DFT results

1. Ir(111) on NaTaO3(120) (orthorhombic perovskite structure): r²SCAN+rVV10 with HSE06 band edges electron barrier 1.31 eV
2. hafnium germanate (HfGeO4) [I41/amd]: DFT-r2SCAN static permittivity 13.6
3. InZn2CuSe4 [I-42m]: AMSET without the carriers' screening of phonons (r²SCAN's bands fitted to HSE06's, with spin-orbit coupling) Seebeck coefficient with 10¹⁹ electrons per cm³ at 900 K by AMSET -188 μV/K, rate at which polar phonons scatter electrons in the pure crystal at 900 K 76.9 per ps, share of polar phonons in the pure crystal's scattering of electrons at 900 K 94 %
4. orthorhombic GeS [Pnma], P on S's site, in the growth that favours it most: r²SCAN+rVV10 with HSE06 band edges formation energy with Fermi level at valence band top (charge +1) 1.46 eV, formation energy with Fermi level at valence band top (charge 0) 1.29 eV, formation energy with Fermi level at valence band top (charge -1) 1.38 eV
5. Co2Mn0.75Hf0.25Sn [Fm-3m], random alloy: DFT-r2SCAN mean nearest neighbour distances (Co–Mn) 2.60 Å, mean nearest neighbour distances (Co–Hf) 2.63 Å
6. cesium hexachlorogermanate (Cs2GeCl6) [Fm-3m], holes: HSE06 + spin-orbit coupling Seebeck coefficient at 600 K (doping 1e+18 per cm³) 802 μV/K, Seebeck coefficient at 600 K (doping 1e+19 per cm³) 604 μV/K, Seebeck coefficient at 600 K (doping 1e+20 per cm³) 406 μV/K, Seebeck coefficient at 600 K (doping 1e+21 per cm³) 208 μV/K
7. CuBiS [P1], holes: r²SCAN + spin-orbit coupling (remark: The undoped crystal's own electrons and holes change the coefficient by 10 μV/K or more up to 10²¹ per cm³ at 300 K, up to 10²¹ at 600 K and up to 10²¹ at 900 K, and the second set's often at heavier doping and lower temperature too. Those values, of which some even have their sign reversed, hang on the overlap, and on giving electrons and holes the same relaxation time. r2SCAN can close a real gap. HSE06 gives these bands no gap) Seebeck coefficient at 600 K (doping 1e+18 per cm³) 2 μV/K, Seebeck coefficient at 600 K (doping 1e+19 per cm³) 2 μV/K, Seebeck coefficient at 600 K (doping 1e+20 per cm³) 6 μV/K, Seebeck coefficient at 600 K (doping 1e+21 per cm³) 27 μV/K
8. PaCu2K2Se4 [C2/m]: r²SCAN+rVV10 energy above hull 7 meV/atom, cohesive energy 4.28 eV/atom, density 5.60 g/cm³, formation energy with spin-orbit coupling -1.190 eV/atom
9. Li3NaGeO4 [I41/a]: DFT-r2SCAN mean phonon frequency (Na) 159 cm-1, mean phonon frequency (Li) 434 cm-1, mean phonon frequency (Ge) 298 cm-1, mean phonon frequency (O) 429 cm-1
10. Ta2SiC [Imm2], on the lattice of W2SiC: DFT-PBEsol lowest optical phonon at the zone centre (negative if imaginary) 117.3 cm⁻¹
11. scheelite-type rubidium periodate: DFT-r2SCAN static permittivity 5.3
12. Re3Ir [Pm-3m]: RPA@r²SCAN energy of formation -0.10 eV per atom
13. Cu2BaO2(100) [I41/amd], on: cation: DFT-r2SCAN adsorption energy of CO on a metal or metalloid ion -1.30 eV, adsorption energy of H2O on a metal or metalloid ion -1.28 eV, adsorption energy of CO on a metal or metalloid ion less that of H2O -0.01 eV
14. Ti4Ni15Ga [P4/mmm]: DFT-r2SCAN magnetisation 0.011 T, spin polarisation at Fermi level -42 %
15. Sn2Ba3Sb4 [C2/m]: r²SCAN+rVV10 field gradient Vzz (Sn) -8.22 ×10²¹ V/m², field gradient's asymmetry (Sn) 0.25
16. Ra4P2S [I-42d]: r²SCAN+rVV10 net moment 0.00 μB per atom
17. AlInSe3 [Cmc21]: DFT-r2SCAN refractive indices for light polarised (along a) 2.679, refractive indices for light polarised (along b) 2.403, refractive indices for light polarised (along c) 2.689
18. Ni2CoCa2 [Immm]: DFT-r2SCAN largest spin moment within a sphere 1.85 μB
19. Mn6HoGe6 [P6/mmm]: DFT-r2SCAN volume 14.5 Å³ per atom
20. Rh2FeSc [P4/mmm]: DFT-r2SCAN resistivity times mean free path along worst axis 25.5 ×10⁻¹⁶ Ω m²
21. Pb4Sb2O [I4/mmm]: MACE-MPA-0 (machine-learned potential) lowest optical phonon at the zone centre (negative if imaginary) -117.8 cm⁻¹
22. K3AcAs2S8 [C2/c]: r²SCAN+rVV10 electrons per atom (filled shells, K 3p) 6.0, band centre from the valence band top (filled shells, K 3p) -12.77 eV, electrons per atom (filled shells, Ac 6d) 1.8, electrons per atom (filled shells, Ac 5f) 0.4, band centre from the valence band top (filled shells, Ac 5f) -2.00 eV, electrons per atom (filled shells, As 4s) 1.4
23. melt-quenched amorphous TaGaTiSiOx (Ta:Ga:Ti:Si = 38:26:22:14): r²SCAN+rVV10 (remark: a learned potential made the glass) density 5.51 g/cm³
24. C13H14N3O4P [C2]: r²SCAN + spin-orbit coupling valence spin splitting 0.00 meV, conduction spin splitting 0.00 meV